First-principles data

NaZrS2 in R3m; PET-OMat-S (machine-learned potential); volume of the unit cell (hexagonal axes) 243.5 Å³; number of formula units Z 3
L12 PtAu3 in Pm-3m; r2SCAN+SOC; unit-cell volume 67.43 Å³; number of formula units Z 1
Ta3NbC2 in Cm; r2SCAN; cell volume V (12 atoms) 166.8 Å³
uranium dialuminide (UAl2) in Fd-3m; PET-OMat-S (machine-learned potential); conventional cell volume (24 atoms) 460.2 Å³
InGa2P3 in P3m1; GFN1-xTB (tight binding); unit cell volume (6 atoms) 140.7 Å³
LiSrInF6 in P312; r2SCAN; conventional cell volume (Z = 1) 130.6 Å³
VReO6 in C2; r2SCAN+rVV10; cell volume 196.8 Å³; number of atoms in the cell 16; volume per atom 12.30 Å³
BaCu3SbO5 in Immm; r2SCAN; unit cell volume (Z = 4) 646.0 Å³
Cs2LiGaI6 in Imm2; r2SCAN+rVV10; unit cell volume (Z = 2) 865.8 Å³; volume per atom 43.29 Å³
MgCd3STe3 in Amm2; PET-OMat-S (machine-learned potential); volume of the unit cell 530.5 Å³; number of atoms in the cell 16
Ti9Ge7 in I-42m; r2SCAN; unit cell volume 505.6 Å³; number of atoms in the cell 32
RhCuAl in P2/m; r2SCAN; unit cell volume 153.4 Å³; number of formula units Z 4
beryllium dihydride (BeH2) in I-42d; PET-OMat-S (machine-learned potential); unit cell volume (12 atoms) 97.07 Å³
gamma-GeTe in Pnma; r2SCAN+rVV10; cell volume V 215.1 Å³; number of formula units Z 4
ZnGa2SiO6 in P4/mmm; PBEsol; conventional cell volume (10 atoms) 98.54 Å³
W in Im-3m; LDA; unit cell volume 30.85 Å³; number of atoms in the cell 2